According to r²SCAN, V4BeO5 [Cm] has a ρ of 5.13 g/cm^3 and an atomisation energy per atom of 5.90 eV atom⁻¹.

At the r2SCAN+rVV10 level, MgV3O6 [R3] shows a ρ of 4.62 g/cm^3 and a D(E_F) of 0.199 per eV per atom.

According to r²SCAN, CrMnFe4As2 [Amm2] has a ρ of 7.14 g/cm^3, an atomisation energy per atom of 4.06 eV atom⁻¹ and a D(E_F) of 0.447 per eV per atom.

According to r²SCAN, NbTe4 [P4/mcc] has a ρ of 6.63 g/cm^3, a signed distance to the hull of all other phases (positive above) of 19 meV per atom, an atomisation energy per atom of 3.46 eV atom⁻¹ and a D(E_F) of 0.29 per eV per atom.

At the r²SCAN level, cubic SnBaO3 [Pm-3m] shows a ρ of 7.16 g/cm^3, a signed distance to the hull of all other phases (positive above) of -36 meV per atom and an atomisation energy per atom of 5.23 eV atom⁻¹. In experiments on it, the density is 7.23 g/cm³ (cubic perovskite, calculated from measured lattice constant).

According to r²SCAN, AlReW [P4/nmm] has a ρ of 14.82 g/cm^3, a signed distance to the hull of all other phases (positive above) of -25 meV per atom, an atomisation energy per atom of 6.63 eV atom⁻¹ and a D(E_F) of 0.14 per eV per atom.

According to r2SCAN+rVV10, HgK4P2 [R-3m] has a ρ of 2.84 g/cm^3, a signed distance to the hull of all other phases (positive above) of -53 meV per atom and an atomisation energy per atom of 2.13 eV atom⁻¹.

At the r²SCAN level, CuSiPS [Pmn21] shows a ρ of 3.63 g/cm^3, a signed distance to the hull of all other phases (positive above) of -23 meV per atom and an atomisation energy per atom of 4.16 eV atom⁻¹.

According to r2SCAN+rVV10, LiKSiF6 [P312] has a ρ of 2.62 g/cm^3, a signed distance to the hull of all other phases (positive above) of 21 meV per atom and an atomisation energy per atom of 4.83 eV atom⁻¹.

According to r²SCAN, Cd4Pt3Gd [Immm] has a ρ of 12.16 g/cm^3, a signed distance to the hull of all other phases (positive above) of 70 meV per atom, an atomisation energy per atom of 3.71 eV atom⁻¹ and a D(E_F) of 0.46 per eV per atom.

At the PBE level, Hf2YbBaO6 [Pmc21] shows a ρ of 9.03 g/cm^3, a signed distance to the hull of all other phases (positive above) of 40 meV per atom and an atomisation energy per atom of 6.77 eV atom⁻¹.

At the vdW-DF-cx level, LiSbS2 [C2/c] shows a ρ of 4.01 g/cm^3, a signed distance to the hull of all other phases (positive above) of -21 meV per atom and a D(E_F) of 0.03 per eV per atom.

According to r²SCAN, TcCr [Pm-3m] has a ρ of 9.49 g/cm^3, a signed distance to the hull of all other phases (positive above) of 141 meV per atom, an atomisation energy per atom of 4.73 eV atom⁻¹ and a D(E_F) of 0.94 per eV per atom.

At the PBE level, TiMo [Fd-3m] shows a ρ of 7.46 g/cm^3, a signed distance to the hull of all other phases (positive above) of 25 meV per atom, an atomisation energy per atom of 5.86 eV atom⁻¹ and a D(E_F) of 1.69 per eV per atom.

According to PBE, ZrGdN2 [R-3m] has a ρ of 8.49 g/cm^3, a signed distance to the hull of all other phases (positive above) of -42 meV per atom, an atomisation energy per atom of 6.80 eV atom⁻¹ and a D(E_F) of 0.30 per eV per atom.

At the r2SCAN+rVV10 level, NaTh2Se6 [Pmm2] shows a ρ of 6.40 g/cm^3, a signed distance to the hull of all other phases (positive above) of 17 meV per atom, an atomisation energy per atom of 4.96 eV atom⁻¹ and a D(E_F) of 0.08 per eV per atom.

According to r2SCAN+rVV10, NbMgC2O5 [P-1] has a ρ of 3.08 g/cm^3, a signed distance to the hull of all other phases (positive above) of 263 meV per atom and an atomisation energy per atom of 6.26 eV atom⁻¹.

According to r2SCAN+rVV10, BeGeN2 [P-3m1] has a ρ of 4.72 g/cm^3, a signed distance to the hull of all other phases (positive above) of 222 meV per atom and an atomisation energy per atom of 4.99 eV atom⁻¹.

According to r²SCAN, SnZnY [P3m1] has a ρ of 6.60 g/cm^3, a signed distance to the hull of all other phases (positive above) of 37 meV per atom, an atomisation energy per atom of 3.60 eV atom⁻¹ and a D(E_F) of 0.33 per eV per atom.

At the r²SCAN level, AlCrSi2 [P42/mnm] shows a ρ of 3.78 g/cm^3, a signed distance to the hull of all other phases (positive above) of 216 meV per atom and an atomisation energy per atom of 4.09 eV atom⁻¹.

According to r2SCAN+U, CrRbF3 [Cmcm] has a ρ of 3.79 g/cm^3.

According to r²SCAN, ZrS3 [P21/m] has a ρ of 3.59 g/cm^3, a signed distance to the hull of all other phases (positive above) of -74 meV per atom and an atomisation energy per atom of 5.06 eV atom⁻¹. Experiment gives it a density of 3.82 g/cm³.

At the r²SCAN level, Pb3Pt3Y3Li [P3m1] (non-spin-polarized) shows a ρ of 10.68 g/cm^3, an atomisation energy per atom of 4.88 eV atom⁻¹ and a D(E_F) of 0.63 per eV per atom.

At the r²SCAN level, PtNiSi [Pnma] shows a ρ of 12.39 g/cm^3, a signed distance to the hull of all other phases (positive above) of 24 meV per atom, an atomisation energy per atom of 5.63 eV atom⁻¹ and a D(E_F) of 0.16 per eV per atom.